Computed values

Compound, Symmetry, Functional, Remark, Result
SrLi4CTe, R3m, PET-MAD-S 1.6 (machine-learned potential), -, "volume of the unit cell (hexagonal axes, 21 atoms) 379.1 Å³; volume per atom 18.05 Å³"
RbK3O2, P-4m2, DFT (r2SCAN), -, volume of the conventional unit cell 135.8 Å³; number of formula units Z 1
lutetium titanate (Lu2Ti2O7), "C2/m, no. 12", DFT (PBEsol), -, cell volume 309.0 Å³; number of formula units Z 2; volume per atom 14.05 Å³
K2AgAuS2, "C2/m, no. 12", r2SCAN+rVV10, -, volume of the conventional unit cell (12 atoms) 309.6 Å³; volume per atom 25.80 Å³
ordered Mg0.5Cd0.5Se, "C2/m, no. 12", DFT (r2SCAN), -, volume of the conventional unit cell (16 atoms) 348.9 Å³
K2ZnSb4, "I-42d, no. 122", r2SCAN+rVV10, -, cell volume V 928.5 Å³; number of atoms in the cell 28; volume per atom 33.16 Å³
ordered Sr0.75Ca0.25Se, "Cmmm, no. 65", DFT (PBE), -, unit-cell volume 481.2 Å³; number of atoms in the cell 16; volume per atom 30.08 Å³
Co2NiGe, P4/mmm, MACE-MPA-0 (machine-learned potential), doubtful: it relaxed to a cell whose proportions differ from the given one's by over 8%, unit cell volume 45.55 Å³; number of atoms in the cell 4; volume per atom 11.39 Å³
Pb2AsPS6, C2/m, PET-MAD-S 1.6 (machine-learned potential), -, unit cell volume 425.1 Å³; number of formula units Z 2; volume per atom 21.25 Å³
Ba2MnN3, "Cmce, no. 64", DFT (r2SCAN), -, unit-cell volume 853.9 Å³; number of formula units Z 8; volume per atom 17.79 Å³
Ta8Cu7Hg2, "I4/mmm, no. 139", DFT (r2SCAN), -, volume of the conventional unit cell 532.8 Å³; number of formula units Z 2
Cs4PbSnSe6, Cm, PET-OMat-S (machine-learned potential), -, volume of the unit cell 1047 Å³; number of formula units Z 2; volume per atom 43.63 Å³
CaAuGa6, P4/mmm, MACE-MPA-0 (machine-learned potential), -, cell volume (8 atoms) 164.1 Å³
NbTcB, Pmma, DFT (r2SCAN), -, unit cell volume 223.2 Å³; number of atoms in the cell 18; volume per atom 12.40 Å³
LiMgCuBe3, "R-3m, no. 166", DFT (r2SCAN), -, unit cell volume (hexagonal axes) 417.6 Å³; number of atoms in the cell 36
CuHgSI, "Pna21, no. 33", r2SCAN+rVV10, -, unit-cell volume 413.8 Å³; number of formula units Z 4
Sc2Al, P63/mmc, PBE0, -, unit cell volume (6 atoms) 127.3 Å³
Sr3PSb, "Pmmn, no. 59", DFT (r2SCAN), -, conventional cell volume 345.1 Å³; number of formula units Z 2
ordered Si0.5Ge0.25Sn0.25, "Cm, no. 8", rev-vdW-DF2, -, unit-cell volume (24 atoms) 593.1 Å³; volume per atom 24.71 Å³
Ga4N3As, P3m1, PET-OMAD-S (machine-learned potential), -, conventional cell volume 109.5 Å³; number of atoms in the cell 8
Pt3InSb, P-6m2, DFT (r2SCAN), -, cell volume V 95.81 Å³; number of formula units Z 1
Ba3Co4Ge16, I4/mmm, DFT (PBE), -, cell volume (46 atoms) 923.2 Å³
cobalt aluminide (CoAl), "P213, no. 198", DFT (r2SCAN), -, unit cell volume (Z = 4) 95.17 Å³
vanadium ditelluride (VTe2), "P-3m1, no. 164", SCAN+rVV10, -, volume of the conventional unit cell (Z = 1) 76.52 Å³
CuGaTe2, R-3m, PET-MAD-S 1.6 (machine-learned potential), -, "volume of the conventional unit cell (hexagonal axes, 12 atoms) 272.0 Å³"
SrScIO6, P312, DFT (r2SCAN), -, unit cell volume 130.3 Å³; number of formula units Z 1
Fe2Pt, "Fd-3m, no. 227", DFT (r2SCAN), -, volume of the conventional unit cell (Z = 8) 311.0 Å³; volume per atom 12.96 Å³
Al6As5P, P31m, GFN1-xTB (tight binding), -, cell volume (Z = 1) 258.9 Å³
MnGa, "Cmcm, no. 63", hybrid DFT (HSE06), -, volume of the conventional unit cell 128.8 Å³; number of formula units Z 4; volume per atom 16.10 Å³
ordered GeS0.5Te0.5, "P21/m, no. 11", r2SCAN+rVV10, -, unit cell volume 196.8 Å³; number of atoms in the cell 8
Co2Rh9Ir, P4/mmm, DFT (r2SCAN), -, volume of the conventional unit cell 161.4 Å³; number of formula units Z 1
GaBAs2, "Pmc21, no. 26", vdW-DF3-opt2, -, unit-cell volume (8 atoms) 145.0 Å³